Computed values

With r2SCAN+SOC, we obtain for Ti3SiGe (Cmcm) a N(E) within ~0.2 eV of EF of 0.786 states/eV per atom.
Calculations on IrMn2 (C2/m) (at 9 GPa) with r²SCAN yield a N(E) within ~0.2 eV of EF of 0.932 states/eV per atom.
With PBEsol, we obtain for Al2CuNiZn2Ti2 (P-4m2) a N(E) within ~0.2 eV of EF of 0.501 states/eV per atom, a G_VRH of 54.51 GPa, a polycrystalline Young's modulus (Hill) of 144.7 GPa, a stiffness matrix element C11 of 239.7 GPa, a stiffness matrix element C12 of 55.73 GPa and a stiffness matrix element C13 of 122.8 GPa.
Calculations on Rh8Mo (I4/mmm) (-2% biaxial strain in the (001) plane) with MS-B86bl yield a N(E) within ~0.2 eV of EF of 0.940 states/eV per atom.
With PBEsol, we obtain for the ZnPt4Hf2Mg (10-10) surface (R-3m) (3.9 Å film) a N(E) within ~0.2 eV of EF of 0.496 states/eV per atom.
Calculations on Mn2TiS6 (C2/m) with LDA yield a N(E) within ~0.2 eV of EF of 0.382 states/eV per atom, a spin polarisation near the Fermi level of -23.73 % and a largest on-site spin moment of 2.637 μ_B.
Calculations on AgMgBa (P4/nmm) with WC yield a N(E) within ~0.2 eV of EF of 0.782 states/eV per atom.
With LDA, we obtain for CoFe2 (Cmcm) a N(E) within ~0.2 eV of EF of 0.960 states/eV per atom, a spin polarisation near the Fermi level of -16.13 %, a largest on-site spin moment of 2.425 μ_B, a magnetocrystalline anisotropy K per atom (K > 0 for an easy axis) of 0.019 meV/atom, a MAE density (easy axis if positive) of 0.283 MJ/m³ and a local orbital moment on the most magnetic species of 0.047 μ_B.
With LDA, we obtain for Hf2S (P63/mmc) (+1.2% uniaxial strain along [11-20]) (remark: doubtful) a N(E) within ~0.2 eV of EF of 0.435 states/eV per atom.
Calculations on the CuAu5 (100) surface (Cmmm) (9.8 Å film) with r²SCAN (remark: doubtful) yield a N(E) within ~0.2 eV of EF of 0.317 states/eV per atom.
With r2SCAN+SOC, we obtain for IrFeTi2 (P4/mmm) a N(E) within ~0.2 eV of EF of 0.502 states/eV per atom, a largest on-site spin moment of 1.592 μ_B and a magnitude of the largest atomic orbital magnetic moment of 0.020 μ_B.
Calculations on CoLaGe6 (P4/mmm) with r2SCAN+rVV10 (remark: doubtful) yield a N(E) within ~0.2 eV of EF of 0.533 states/eV per atom.
Calculations on Sc4BSb2 (I4/mmm) with r²SCAN yield a N(E) within ~0.2 eV of EF of 0.664 states/eV per atom.
Calculations on Pd3Mg2Sb (P-3m1) (-2.4% biaxial strain in the (0001) plane) with HSE06 yield a N(E) within ~0.2 eV of EF of 0.291 states/eV per atom, an E(ε) − E(0) of 12.95 meV/atom and an average in-plane stress (tensile positive) of -5.480 GPa.
With LDA, we obtain for Ni5Mn (Cmmm) (+3.38% shear strain between [100] and [010]) a N(E) within ~0.2 eV of EF of 1.133 states/eV per atom, a spin polarisation near the Fermi level of -45.09 % and a largest on-site spin moment of 3.428 μ_B.
With WC, we obtain for Hf3P (Cmcm) a N(E) within ~0.2 eV of EF of 0.640 states/eV per atom.